Calculated properties

r2SCAN+rVV10 predicts that tetragonal AgI (P4/nmm) has a gap slope with pressure of -114 meV/GPa, a calculated gap slope with log volume of 1.96 eV, a calculated least direct gap slope with log volume of 1.96 eV and a hydrostatic bulk modulus of 17.1 GPa. Experiment gives AgI (phase not stated) a bulk modulus of 24 GPa.
DFT (r2SCAN) predicts that YMgTiS4 (Imma) has a gap slope with pressure of -37.0 meV/GPa, a calculated gap slope with log volume of 2.65 eV, a calculated least direct gap slope with log volume of 1.64 eV, a log moment slope with log volume of 0.55 and a hydrostatic bulk modulus of 71.5 GPa.
r2SCAN+rVV10 predicts that C21H21OP (R3, No. 146) has a gap slope with pressure of -136 meV/GPa, a calculated gap slope with log volume of 1.57 eV, a calculated least direct gap slope with log volume of 1.54 eV and a hydrostatic bulk modulus of 11.5 GPa.
r2SCAN+rVV10 predicts that MoN2O8 (P21/c, No. 14) has a gap slope with pressure of -79.2 meV/GPa, a calculated gap slope with log volume of 0.82 eV, a calculated least direct gap slope with log volume of 0.82 eV and a hydrostatic bulk modulus of 10.4 GPa.
r2SCAN+rVV10 gives Ag2MnSe4Sn (Pmn21, No. 31) a gap slope with pressure of 24.9 meV/GPa, a calculated gap slope with log volume of -1.23 eV, a calculated least direct gap slope with log volume of -1.23 eV, a log moment slope with log volume of 0.09 and a hydrostatic bulk modulus of 49.3 GPa.
r2SCAN+U+rVV10 gives Cl3MoO (P21/c, No. 14) a gap slope with pressure of -17.2 meV/GPa, a calculated gap slope with log volume of 0.24 eV, a calculated least direct gap slope with log volume of 0.24 eV, a log moment slope with log volume of 0.04 and a hydrostatic bulk modulus of 14.1 GPa.
r2SCAN+U predicts that Ca2MnFeO5 (Pnma) has a gap slope with pressure of 0.8 meV/GPa, a calculated gap slope with log volume of -0.10 eV, a log moment slope with log volume of 0.20 and a hydrostatic bulk modulus of 134 GPa.
DFT (r2SCAN) gives AlO4Ta (Cmmm, No. 65) a gap slope with pressure of -1.2 meV/GPa, a calculated gap slope with log volume of 0.27 eV, a calculated least direct gap slope with log volume of 0.27 eV and a hydrostatic bulk modulus of 231 GPa.
r2SCAN+U gives CrF6Sr (R-3, No. 148) a gap slope with pressure of -47.0 meV/GPa, a calculated gap slope with log volume of 0.59 eV, a calculated least direct gap slope with log volume of 0.30 eV, a log moment slope with log volume of 0.01 and a hydrostatic bulk modulus of 12.6 GPa.
r2SCAN+U predicts that MnO8P2Ti (P21/m, No. 11) has a gap slope with pressure of -57.5 meV/GPa, a calculated gap slope with log volume of 2.96 eV, a calculated least direct gap slope with log volume of 2.95 eV, a log moment slope with log volume of 0.02 and a hydrostatic bulk modulus of 51.4 GPa.
r2SCAN+rVV10 gives Cu2HgSSiTe3 (Cm, No. 8) a gap slope with pressure of 5.7 meV/GPa, a calculated gap slope with log volume of -0.34 eV, a calculated least direct gap slope with log volume of -1.51 eV and a hydrostatic bulk modulus of 59.4 GPa.
r2SCAN+U predicts that V3O2F6 (P-1) has a gap slope with pressure of -28.1 meV/GPa, a calculated gap slope with log volume of 2.47 eV, a calculated least direct gap slope with log volume of 1.41 eV, a log moment slope with log volume of 0.09 and a hydrostatic bulk modulus of 87.9 GPa.